First-principles data

LaLuAl2O6 (Pm) by PBEsol -> unit-cell volume 120.0 Å³, number of atoms in the cell 10
ordered Mg0.5Zn0.5O (P3m1, No. 156) by PBEsol+U -> unit-cell volume (4 atoms) 46.01 Å³
LaCaN4 (C2, No. 5) by r2SCAN -> unit-cell volume (Z = 2) 167.3 Å³, volume per atom 13.94 Å³
SnCu14Mn (P4/mmm, No. 123) by r2SCAN -> unit-cell volume 197.1 Å³, number of atoms in the cell 16